First-principles data

Crystal; Space group; Theory; Mean voltage with Li down to 1.5 V [V]; Capacity for Li down to 1.5 V [mAh/g]; Share of the capacity that fully reducing Cu could supply [%]
LiCuPO4; I-4; vdW-DF3-opt2; 3.41; 324; 100